First-principles data

Compound, Space group, Functional, Direction-averaged hole mass [m_0]
tetragonal ordered CdTe0.5S0.5, "P-4m2, no. 115", "r2SCAN+rVV10, averaged at 300 K", 0.56
monoclinic ordered Sc0.25Al0.75N, "Cm, no. 8", "r2SCAN, averaged at 300 K, over all directions", 3.99